First-principles data

[r²SCAN] Ti2AlC in R3m, rhombohedral, Ti 2p level, reference: titanium, in space group 194: binding energy relative to the Fermi level = 453.81 eV, BE shift = 0.01 eV, initial-state shift = -0.25 eV, screening contribution to the core-level shift = 0.26 eV
[r²SCAN] Cu2HgSnSe2S2 in C2, monoclinic, Se 3d level, reference: 2H-NbSe2, in space group 194: binding energy relative to the Fermi level = 54.11 eV, BE shift = 1.01 eV, initial-state shift = 0.89 eV, screening contribution to the core-level shift = 0.12 eV
[HSE] Ru2Al3 in I4/mmm, tetragonal, Ru 3d5/2 level: binding energy relative to the Fermi level = 277.56 eV
[r²SCAN] B1 titanium monocarbide, Ti 2p level, reference: titanium, in space group 194: binding energy relative to the Fermi level = 454.22 eV, BE shift = 0.42 eV, initial-state shift = -0.22 eV, screening contribution to the core-level shift = 0.64 eV
[r²SCAN] SrNbO3 in Pnma, orthorhombic, Nb 3d level, reference: niobium, in space group 229: binding energy relative to the Fermi level = 204.71 eV, BE shift = 2.41 eV, initial-state shift = 2.92 eV, screening contribution to the core-level shift = -0.51 eV
[r²SCAN] Fe2MnSi in Fm-3m, cubic, Si 2p level, reference: silicon, in space group 227: binding energy relative to the Fermi level = 99.09 eV, BE shift = 0.30 eV, initial-state shift = 0.36 eV, screening contribution to the core-level shift = -0.06 eV
[HSE] ScTa2Al4 in I4/mmm, tetragonal, Sc 2p3/2 level: binding energy relative to the Fermi level = 398.41 eV
[HSE] C54 TiGe2 in Fddd, Ge 3d5/2 core level: binding energy relative to the Fermi level = 28.64 eV
[r²SCAN] TaB (tantalum monoboride) in Cmcm, orthorhombic, Ta 4f level, reference: tantalum, in space group 229: binding energy relative to the Fermi level = 22.67 eV, BE shift = 1.07 eV, initial-state shift = 0.78 eV, screening contribution to the core-level shift = 0.29 eV
[r²SCAN] Pt5Ga3 in Cmmm, orthorhombic, Pt 4f level, reference: platinum, in space group 225: binding energy relative to the Fermi level = 71.95 eV, BE shift = 0.88 eV, initial-state shift = 0.30 eV, screening contribution to the core-level shift = 0.58 eV